{"formula": "Ag2 Se3 Sn1", "sg": "Fdd2", "xc": "r²SCAN+rVV10 shifted to the HSE06 gap", "refractive index at 589 nm (along a)": 3.49, "refractive index at 589 nm (along b)": 3.58, "refractive index at 589 nm (along c)": 3.68}